Computed values

With r2SCAN+rVV10, we obtain for ordered SrTe₀.₈Se₀.₂ in #139 (calculated at 300 K) a κL ∥ a (within one 100 nm grain) of 5.0 W m-1 K-1, an intragrain lattice thermal conductivity along b for a grain size of 100 nm of 5.0 W m-1 K-1 and a grain-interior phonon thermal conductivity parallel to c at 100 nm grain size of 2.9 W m-1 K-1.
With r2SCAN+rVV10, we obtain for CdS in #59 (calculated at 300 K) a κL ∥ a (within one 100 nm grain) of 2.3 W m-1 K-1, an intragrain lattice thermal conductivity along b for a grain size of 100 nm of 1.4 W m-1 K-1 and a grain-interior phonon thermal conductivity parallel to c at 100 nm grain size of 0.93 W m-1 K-1.